Computed values

Ga₇P₅As₂ (R3m) by DFT-PBEsol → softest optical mode frequency at q = 0 (negative if unstable) 40.35 cm⁻¹